{"formula": "Hf4CN3", "sg": "Pm-3m, no. 221", "xc": "MS2", "unit cell volume [Å³]": 92.64, "number of formula units Z": 1}
{"formula": "TiCa2GeO6", "sg": "Fm-3m, no. 225", "xc": "PET-OMat-S (machine-learned potential)", "unit cell volume (Z = 4) [Å³]": 450.9, "volume per atom [Å³]": 11.27}